| Compound | Symmetry | System | Theory | Remark | CBM depth below vacuum [eV] |
|---|---|---|---|---|---|
| monoclinic InGa₅TeSe₅ | No. 8 | two-dimensional crystal, 2-layer slab | HSE06+D3 | doubtful | 3.68 |
| KSn2Br5 | I4/mcm | (001) surface, ending in half a plane of K over 2 Br, from the bulk band edges | r2SCAN+rVV10 | - | 2.77 |
| monoclinic C₁₂H₈MnN₄S₂ | No. 15 | (001)-oriented surface, S-terminated, with C and H beneath, from the bulk band edges | r2SCAN+rVV10 | - | 4.20 |
| Sb₃AsS₆ | - | two-dimensional crystal | GGA-PBEsol | doubtful | 4.50 |
| Yb₂MgS₄ thiospinel | - | (110)-oriented surface, terminated by YbS₁.₅ (out of YbS₂), with YbMgS₂ beneath, from the bulk band edges | r²SCAN | - | 5.36 |
| strontium sulfoapatite (Sr₁₀(PO₄)₆S) | - | (0001)-oriented surface, Sr-terminated, with 3 O beneath, from the bulk band edges | HSE | - | -0.14 |
| CsAgS3 | C2/c | (010) surface, 12.9 Å film | SCAN+rVV10 | - | 3.29 |
| HgGeSe | P3m1 | (11-20) surface, 5.9 Å film | r²SCAN | - | 3.77 |
| Na4CdAs2 | R-3m | (11-20) surface, 12.8 Å film | LDA | - | 3.61 |
| monoclinic Bi₂Ge₂O₇ | No. 12 | (010)-oriented surface, Bi-terminated, with 2 O beneath, from the bulk band edges | HSE | - | 2.92 |
| tetragonal CdGa₂SnAs₄ (cadmium gallium tin arsenide) | No. 121 | (001)-oriented surface, terminated by a half-occupied layer of Ga, with 2 As beneath, from the bulk band edges | HSE | - | 4.32 |
| Ag4SbSe4 | C2/m | (110) surface, 7.4 Å film | GGA-PBEsol | - | 5.29 |
| Sr2Cu3O4Br2 | I4/mmm | (001) surface, ending in half a plane of Br over Sr, from the bulk band edges | r²SCAN | - | 5.35 |
| KGaH2 | Cmcm | (001) surface, 18.0 Å film | r2SCAN-L | - | 2.63 |
| Ba6Ni5O15 | R32 | (01-12) surface, ending in O over Ni, from the bulk band edges | r2SCAN+U | - | 3.24 |
| AgV(SO4)2 | R-3 | (10-14) surface, ending in O over O and O, from the bulk band edges | r2SCAN+U | - | 5.20 |